NaCl-type SrTe (100) surface by the study of adsorption in HSE06+D4 (starting from r2SCAN+rVV10's structures) → energy of adsorption of oxygen from D4-corrected HSE06 1.40 eV, energy of adsorption of sulfur from D4-corrected HSE06 0.26 eV, oxygen adsorption energy minus sulfur adsorption energy using HSE06 with the D4 dispersion correction 1.14 eV